{"compound": "ordered Ba0.25Sr0.25Ca0.5O2", "space_group": "C2/m", "method": "DFT-PBEsol", "remark": "doubtful: the cell and its end members may not have kept one structure", "energy of mixing from SrCaO4 and BaCaO4 in the C2/m structure [meV/atom]": 11.01}